Computed values

With r2SCAN+rVV10 with HSE06 band edges, we obtain for selenium on the sulfur site (Se(S)) in Cd2 Hg1 S2 Se1 (Cmc21) (in the growth regime where the defect forms most readily) a formation energy E_f of the defect with charge +2 for a Fermi level at the top of the valence band of 0.63 eV and a formation energy E_f of the defect with charge 0 for a Fermi level at the top of the valence band of 0.03 eV.